DFT-r2SCAN gives Au4CuSi [No. 123] an energy above hull of 98 meV/atom, a cohesive energy of 3.64 eV/atom, a states at Fermi level of 0.38 per eV per atom, an unenhanced Sommerfeld coefficient of 5.46 mJ/(mol K²), a density of 13.79 g/cm³ and a formation energy with spin-orbit coupling of 0.057 eV/atom.

r²SCAN+rVV10 predicts that Pa2LiRbTe5 [No. 140] has an energy above hull of 13 meV/atom, a cohesive energy of 4.34 eV/atom, a states at Fermi level of 0.26 per eV per atom, an unenhanced Sommerfeld coefficient of 5.49 mJ/(mol K²), a density of 6.95 g/cm³ and a formation energy with spin-orbit coupling of -1.152 eV/atom.

DFT-r2SCAN gives Sc6Mg2Co [Amm2] an energy above hull of 88 meV/atom, a cohesive energy of 3.61 eV/atom, a states at Fermi level of 0.86 per eV per atom, an unenhanced Sommerfeld coefficient of 18.18 mJ/(mol K²) and a density of 3.04 g/cm³.

DFT-r2SCAN gives Ru4Fe2Y3 [No. 2] an energy above hull of 0.0 meV/atom, a cohesive energy of 5.46 eV/atom, a states at Fermi level of 0.82 per eV per atom, an unenhanced Sommerfeld coefficient of 17.28 mJ/(mol K²) and a density of 8.30 g/cm³.

DFT-r2SCAN gives PtPdNb [No. 44] an energy above hull of 24 meV/atom, a cohesive energy of 6.03 eV/atom, a states at Fermi level of 0.58 per eV per atom, an unenhanced Sommerfeld coefficient of 4.11 mJ/(mol K²), a density of 13.92 g/cm³ and a formation energy with spin-orbit coupling of -0.618 eV/atom.

PBEsol+DMFT at 600 K with a fixed double counting gives Ga2Co3Mn6Ti6Si [No. 164] (double counting: fixed, bands: pbesol, kelvin: 600) a magnetic ions' share of the states at the poorer edge of the gap by DMFT, taken as 0 if there is no gap or a wide band sets it of 0.00 % and an electronic heat capacity coefficient by DMFT of 101 mJ/(mol K²).

DFT-r2SCAN predicts that CoMo2TiP4 [No. 164] has an energy above hull of 41 meV/atom, a cohesive energy of 5.07 eV/atom, a states at Fermi level of 0.56 per eV per atom, an unenhanced Sommerfeld coefficient of 10.56 mJ/(mol K²) and a density of 6.29 g/cm³.

r²SCAN+rVV10, harmonic, at constant volume predicts that CsAgSe [P4/nmm] has a harmonic heat capacity at 298 K by r2SCAN of 73.8 J/(mol K).

PET-OMAD-S (machine-learned potential) predicts that Ga3CuAs2Se2 [No. 115] has a lowest optical phonon at the zone centre (negative if imaginary) of 57.25 cm⁻¹, a mean linear thermal expansion coefficient at 300 K of 7.797 10⁻⁶/K, a mean Grüneisen parameter at 300 K of 0.857, a heat capacity at constant pressure at 300 K of 189.12 J/(mol K) and an entropy at 298.15 K of 282.72 J/(mol K).

DFT-r2SCAN predicts that Al3ZnMg [No. 11] has an energy above hull of 106 meV/atom, a cohesive energy of 2.74 eV/atom, a states at Fermi level of 0.35 per eV per atom, an unenhanced Sommerfeld coefficient of 4.15 mJ/(mol K²) and a density of 3.24 g/cm³.

PBEsol+DMFT gives TaNbS2Te2 [P3m1] an electronic heat capacity coefficient γ of 20.898 mJ/(mol K²).

r²SCAN+U gives MnLiF4 [No. 14] a vibrational entropy (50 K) of 6.6 J/(mol K), a vibrational entropy (100 K) of 30.6 J/(mol K), a vibrational entropy (200 K) of 85.2 J/(mol K), a vibrational entropy (298 K) of 130.2 J/(mol K), a vibrational entropy (600 K) of 224.4 J/(mol K) and a vibrational entropy (1000 K) of 298.2 J/(mol K).